DFT results

Pb (Fm-3m) by WC (remark: doubtful) => density of states within about 0.4 eV of the Fermi level 0.479 states/eV per atom
tetragonal Mo5Ge3 (I4/mcm), arsenic-for-germanium substitution (AsGe) (next to 2 Ge and 8 Mo), 8.33% As by RPBE => density of states within about 0.4 eV of the Fermi level 0.704 states/eV per atom
body-centered cubic potassium by GGA-PBEsol => density of states within about 0.4 eV of the Fermi level 0.765 states/eV per atom, shear modulus (Hill average) 1.31 GPa, Young's modulus (Hill average) 3.52 GPa, elastic constant C11 4.22 GPa, elastic constant C12 3.51 GPa, elastic constant C44 2.88 GPa; vs measured: shear modulus = 1.3 GPa (bcc), Young's modulus = 3.6 GPa (bcc), C11 = 3.7 GPa (cubic, single crystal, 295 K), C12 = 3.2 GPa (single crystal), C44 = 1.88 GPa (bcc, single crystal, 295 K, adiabatic)
Mg2In (P-62m) by PW91 => density of states within about 0.4 eV of the Fermi level 0.387 states/eV per atom
tetragonal InSn (P4/mmm) by RPBE => density of states within about 0.4 eV of the Fermi level 0.517 states/eV per atom
WC-type NbN (P-6m2) by r²SCAN => density of states within about 0.4 eV of the Fermi level 0.102 states/eV per atom
cubic La4PTe3 (Pm-3m) by LDA => density of states within about 0.4 eV of the Fermi level 0.528 states/eV per atom, shear modulus (Hill average) 33.21 GPa, Young's modulus (Hill average) 86.19 GPa, highest zone-centre vibration of the computed cell 182.7 cm⁻¹, Poisson's ratio (Hill average) 0.298, longitudinal speed of sound in a polycrystal 4.184 km/s
monoclinic NbCr2RuCN (Pm) by GGA-PBE => density of states within about 0.4 eV of the Fermi level 0.689 states/eV per atom
VC (Immm) by GGA-PBEsol => density of states within about 0.4 eV of the Fermi level 0.542 states/eV per atom, Drude plasma energy (mean over directions) 6.247 eV, resistivity times mean free path, ρλ (mean over directions) 6.286 10⁻¹⁶ Ω m²
orthorhombic LiLaCdSb2 (Pmmm) by r²SCAN => density of states within about 0.4 eV of the Fermi level 0.354 states/eV per atom
bcc iron, molybdenum at a substitutional site (MoFe), 1 in 32 by GGA-PBE (remark: doubtful) => density of states within about 0.4 eV of the Fermi level 0.850 states/eV per atom, spin polarisation near the Fermi level 25.85 %, net spin moment of the cell 67.12 μB, largest spin moment on one atom 2.451 μB
orthorhombic AuCu2AsSe2S2 (Cmm2) by LAK => density of states within about 0.4 eV of the Fermi level 0.486 states/eV per atom
orthorhombic TaWN2 (Pmm2) by r²SCAN+D3(BJ)+SOC => density of states within about 0.4 eV of the Fermi level 0.367 states/eV per atom
trigonal Ti3RuOs2 (P-3m1) by GGA-PBEsol => density of states within about 0.4 eV of the Fermi level 0.238 states/eV per atom, shear modulus (Hill average) 132.6 GPa, Young's modulus (Hill average) 339.7 GPa, highest zone-centre vibration of the computed cell 300.9 cm⁻¹, energy of mixing from TiOs and TiRu in the Pm-3m structure -0.283 meV/atom, Poisson's ratio (Hill average) 0.281
tetragonal Ge2SiC (P-4m2), antimony-for-germanium substitution (SbGe), 1 in 16 by rev-vdW-DF2 => density of states within about 0.4 eV of the Fermi level 0.130 states/eV per atom
tetragonal TiInN2 (P4/mmm) by GGA-PBE => density of states within about 0.4 eV of the Fermi level 0.431 states/eV per atom